According to r²SCAN, Y3Rh2Ir7 (R-3m, #166) has a volume of the conventional unit cell (hexagonal axes, 36 atoms) of 626.8 Å³.

According to r²SCAN, Ti3Nb4Mo2 (C2/m, #12) has a cell volume V (Z = 2) of 306.7 Å³.